CsTl2VF6 (space group R-3) | r²SCAN | total magnetic moment 0.01 μB per formula unit
tetragonal rutile VO₂ | HSE | total magnetic moment 1.00 μB per formula unit